DFT results

Q: What does r²SCAN give for Sr2Cu(OH)6 [P21/c]?
A: The volume of the unit cell (30 atoms) is 284.4 Å³.

Task: estimate the optB86b-vdW result for Mo3O8Zn2 [P6_3mc, hexagonal].
Answer: unit cell volume (26 atoms) 287.8 Å³